Computed values

According to r²SCAN+rVV10, Ta2MoS6 (space group P63/m) has a unit-cell volume of 340.2 Å³ and a number of atoms in the cell of 18.
According to DFT (r2SCAN), NbLaBa2O6 (space group C2/m) has a unit-cell volume (Z = 2) of 323.7 Å³.
At the DFT (r2SCAN) level, VF3 (space group Fd-3m) shows a unit-cell volume (64 atoms) of 1108 Å³.
According to DFT (r2SCAN), NbTlLi6O6 (space group R-3m) has a unit-cell volume (hexagonal axes, Z = 3) of 426.7 Å³.
According to DFT (PBEsol), VTi3Zr4As4 (space group C2/m) has a unit-cell volume (Z = 2) of 406.4 Å³ and a volume per atom of 16.93 Å³.
According to BEEF-vdW, HfZrPb (space group P4/nmm) has a unit-cell volume of 144.2 Å³, a number of formula units Z of 2 and a volume per atom of 24.04 Å³.
According to MACE-MPA-0 (machine-learned potential), In2MoNaF6 (space group Fm-3m) has a unit-cell volume (Z = 4) of 723.1 Å³.
According to r²SCAN+rVV10, MoTe (space group Pnma) has a unit-cell volume of 157.4 Å³ and a number of formula units Z of 4.
According to DFT (PBEsol), ordered ScAuSn0.75Ge0.25 (space group P-43m) has a unit-cell volume of 258.1 Å³ and a number of atoms in the cell of 12.
According to DFT (r2SCAN), Cu2TeS (space group P-4m2) has a unit-cell volume of 82.60 Å³ and a number of formula units Z of 1.
At the hybrid DFT (HSE06) level, CuF3 (space group R-3c) shows a unit-cell volume (hexagonal axes, 24 atoms) of 274.1 Å³.
At the r²SCAN+rVV10 level, InScS3 (space group C2/m) shows a unit-cell volume (20 atoms) of 433.2 Å³.
At the optB88-vdW level, WSeTe (space group P3m1) shows a unit-cell volume of 72.81 Å³ and a number of formula units Z of 1.
At the r²SCAN+rVV10 level, ZrSiSe (space group Pnma) shows a unit-cell volume (12 atoms) of 225.0 Å³ and a volume per atom of 18.75 Å³.
According to DFT (r2SCAN), SnZn2Ba2 (space group C2/c) has a unit-cell volume of 613.2 Å³, a number of formula units Z of 4 and a volume per atom of 30.66 Å³.
According to PET-MAD-S 1.6 (machine-learned potential), NbZr2HfN4 (space group Cmmm) has a unit-cell volume of 187.5 Å³ and a number of formula units Z of 2.
According to DFT (PBEsol), ZnCd2CuO4 (space group P3m1) has a unit-cell volume (8 atoms) of 108.9 Å³.
According to DFT (PBEsol), Ni3PtAu4 (space group R-3m) has a unit-cell volume (hexagonal axes, Z = 3) of 348.1 Å³.
According to DFT (r2SCAN), SrLaMgReO6 (space group P21) has a unit-cell volume (20 atoms) of 248.4 Å³.
At the PBE+D3(BJ) level, SnSeTe (space group P3m1) shows a unit-cell volume (Z = 1) of 81.38 Å³.
At the DFT (r2SCAN) level, Hf3WO8 (space group Immm) shows a unit-cell volume (24 atoms) of 292.1 Å³.
At the r²SCAN+rVV10 level, In2Sr3As4 (space group C2/m) shows a unit-cell volume of 534.8 Å³, a number of formula units Z of 2 and a volume per atom of 29.71 Å³.
According to hybrid DFT (HSE06), Zr2Se (space group P63/mmc) has a unit-cell volume of 129.6 Å³ and a number of formula units Z of 2.
According to r²SCAN+D3, enargite-type Cu3PS4 has a unit-cell volume of 269.1 Å³, a number of atoms in the cell of 16 and a volume per atom of 16.82 Å³.